| crystal | space group | case | theory | result |
|---|---|---|---|---|
| Ta₂CoCuSn₂ | P3m1, #156 | - | WC | density of electronic states g(E) within roughly 0.2 eV on either side of the Fermi level 0.732 states/eV per atom |
| SmRu₃B₂ | P6/mmm, #191 | - | PBE | theoretical density 9.79 g/cm3; ΔE vs. competing phases 5 meV atom⁻¹; density of states at the Fermi energy 0.62 per eV per atom |
| Mg2Ti2CO3 | R-3m | - | r2SCAN | volume 9.7 Å3/atom |
| 2H-TaS2 | P63/mmc | sheet, 2 layers | PBE+D3(BJ) | energy of cleavage 0.59 J m⁻² |
| Rb₃CrS₄ | Ccc2, #37 | - | r2SCAN | volume 31.3 Å3/atom |
| Y2NiGe3 | P6/mmm | - | r2SCAN | magnetic moment 0.00 μ_B/atom |
| Cs3Ag3C16Cl6 | Pc | no spin | r2SCAN+rVV10 | theoretical density 3.72 g/cm3; crystal binding energy relative to isolated atoms 5.71 eV per atom |
| ArAs₂ | P6₃/mmc, #194 | - | r2SCAN+D4 | minimum energy spacing between the highest and second-highest valence bands near the band edge 0.00 eV; mh* along the lightest direction 0.28 m₀; hole effective mass in the heaviest direction 46.27 m₀; energy separation to the next band at the valence band maximum 0.00 eV; mean in-plane effective mass of electrons me* 0.23 m₀ |